Calculated properties

Calculations on rhombohedral ScNbNi2Sn2 intermetallic in No. 160 (at 600 K) with r²SCAN yield a cubic force at classical thermal amplitudes (% of harmonic) of 18, a percentage contribution of four-phonon processes to the scattering of heat-carrying phonons of 5 and a percentage of lattice thermal conductivity from wave-like tunnelling of 3.

Calculations on kesterite Ag2ZnSnTe4 (at 300 K) with r2SCAN+rVV10 yield a cubic force at classical thermal amplitudes (% of harmonic) of 24, a percentage contribution of four-phonon processes to the scattering of heat-carrying phonons of 29 and a percentage of lattice thermal conductivity from wave-like tunnelling of 6.

With r2SCAN+rVV10, we obtain for stibioclaudetite (SbAsO3) in P21/c (at 300 K) a cubic force at classical thermal amplitudes (% of harmonic) of 15, a percentage contribution of four-phonon processes to the scattering of heat-carrying phonons of 15 and a percentage of lattice thermal conductivity from wave-like tunnelling of 8.

With r2SCAN+rVV10, we obtain for orthorhombic cesium molybdenum selenide Cs2MoSe4 in No. 62 (at 300 K) a cubic force at classical thermal amplitudes (% of harmonic) of 21, a percentage contribution of four-phonon processes to the scattering of heat-carrying phonons of 17 and a percentage of lattice thermal conductivity from wave-like tunnelling of 29.

Calculations on tetragonal BaCo4Sb2O12 in No. 87 (at 600 K) with r2SCAN+U yield a cubic force at classical thermal amplitudes (% of harmonic) of 17, a percentage contribution of four-phonon processes to the scattering of heat-carrying phonons of 10 and a percentage of lattice thermal conductivity from wave-like tunnelling of 10.

Calculations on TaMnCoAl in F-43m (at 600 K) with r²SCAN yield a cubic force at classical thermal amplitudes (% of harmonic) of 13, a percentage contribution of four-phonon processes to the scattering of heat-carrying phonons of 3 and a percentage of lattice thermal conductivity from wave-like tunnelling of 1.

With r²SCAN, we obtain for cubic barium zinc iridium oxide Ba2ZnIrO6 in No. 225 (at 300 K) a cubic force at classical thermal amplitudes (% of harmonic) of 19, a percentage contribution of four-phonon processes to the scattering of heat-carrying phonons of 13 and a percentage of lattice thermal conductivity from wave-like tunnelling of 6.

Calculations on perovskite cesium calcium hydride (at 300 K) with r²SCAN yield a cubic force at classical thermal amplitudes (% of harmonic) of 20, a percentage contribution of four-phonon processes to the scattering of heat-carrying phonons of 11 and a percentage of lattice thermal conductivity from wave-like tunnelling of 3.